{"compound": "monoclinic MnScLiNaSe4", "space_group": "P2/m, no. 10", "method": "GGA-PBEsol", "mixing energy relative to Li2ScMnSe4 and Na2ScMnSe4 in the P2/m structure [meV atom⁻¹]": 22.91, "Hill-averaged Poisson ratio": 0.280, "v_L (polycrystal) [km/s]": 4.238, "polycrystalline shear wave velocity [km/s]": 2.342, "Debye temperature from elastic constants [K]": 283.8}